Calculated properties

Formula  Space group  Theory  Result
PbTi4N2  Cmcm, No. 63  DFT-PBEsol  volume of the conventional unit cell 371.7 Å³; number of formula units Z 4
AlGa2BSb4  P3m1, No. 156  OFR2  volume of the unit cell 207.1 Å³; number of formula units Z 1; volume per atom 25.89 Å³
HgKCsSe2  I-4m2, No. 119  MS1  unit cell volume 359.5 Å³; number of atoms in the cell 10
VZrB4  Pbam, No. 55  DFT-r2SCAN  conventional cell volume 222.7 Å³; number of formula units Z 4
Hf4CoMg  P4/mmm  DFT-PBEsol  unit cell volume (6 atoms) 116.5 Å³; volume per atom 19.42 Å³
HfZr2TiS8  Pmm2  DFT-PBEsol  volume of the conventional unit cell 225.7 Å³; number of formula units Z 1
SnTiSi2O8  Pm, No. 6  PBE+U  cell volume V 118.4 Å³; number of atoms in the cell 12
TiNbN2  R-3m  DFT-r2SCAN  cell volume (hexagonal axes) 121.2 Å³; number of formula units Z 3
CrPbF5  C2/c, No. 15  r2SCAN+U  unit-cell volume 429.0 Å³; number of atoms in the cell 28
Al2TeS4  C2/m  DFT (LDA)  volume of the conventional unit cell 303.8 Å³; number of atoms in the cell 14; volume per atom 21.70 Å³
SnLiBr3  Cmc2_1, No. 36  r2SCAN+rVV10  volume of the conventional unit cell (Z = 4) 623.4 Å³
Al3B3As4Sb2  P3m1, No. 156  r2SCAN+SOC  conventional cell volume 239.9 Å³; number of formula units Z 1
NaPtPS4  I4/mcm  MACE-MPA-0 (machine-learned potential)  cell volume 677.7 Å³; number of formula units Z 4
NaZnBi  P4/nmm  DFT-r2SCAN  volume of the conventional unit cell (6 atoms) 155.3 Å³; volume per atom 25.88 Å³
Ru2GdB2  Fddd, No. 70  DFT-r2SCAN  cell volume V (40 atoms) 576.4 Å³
Na2PbCl6  P312  r2SCAN+rVV10  unit cell volume (9 atoms) 236.6 Å³; volume per atom 26.29 Å³
BiNa2RbCs3As  P3m1, No. 156  DFT-r2SCAN  volume of the conventional unit cell (Z = 1) 345.3 Å³; volume per atom 43.17 Å³
GaBi2S4  P-4m2, No. 115  r2SCAN+rVV10  volume of the conventional unit cell 176.3 Å³; number of atoms in the cell 7; volume per atom 25.18 Å³
W3Mn3B4  Amm2  DFT-r2SCAN  unit-cell volume (Z = 2) 205.2 Å³
TaWCN  P31m  DFT-PBEsol  volume of the unit cell 126.4 Å³; number of formula units Z 3
alpha-hafnium metal  -  DFT-PBE  cell volume 45.13 Å³; number of atoms in the cell 2
ordered W0.5Mo0.5Pt  P4/mmm, No. 123  SCAN  volume of the unit cell (4 atoms) 58.98 Å³
Sr9O7  P-3m1, No. 164  r2SCAN+rVV10  cell volume 327.4 Å³; number of formula units Z 1
GeSi11  P3m1, No. 156  MACE-MPA-0 (machine-learned potential)  cell volume (12 atoms) 249.3 Å³
filled skutterudite Os4LaSb12  -  vdW-DF2  volume of the unit cell (Z = 2) 928.9 Å³; volume per atom 27.32 Å³
SrTiGeO5  Cc  DFT-r2SCAN  unit cell volume 409.3 Å³; number of formula units Z 4
AgOsO2Cl2  Amm2  DFT-r2SCAN  volume of the unit cell (Z = 2) 215.6 Å³; volume per atom 17.97 Å³
Ta3SiC4  P-43m, No. 215  PET-OMAD-S (machine-learned potential)  unit cell volume 103.7 Å³; number of atoms in the cell 8; volume per atom 12.97 Å³
BiAu2In  Pmma, No. 51  BEEF-vdW  volume of the unit cell 210.4 Å³; number of atoms in the cell 8
Ti4MgB4N3  P-3m1, No. 164  DFT-r2SCAN  unit cell volume (12 atoms) 109.7 Å³; volume per atom 9.140 Å³
Sc2CuS4  I4/mmm  SevenNet-0 (machine-learned potential)  cell volume 263.3 Å³; number of atoms in the cell 14
Ga3As2N  Cmc21  PW91  conventional cell volume (Z = 4) 457.5 Å³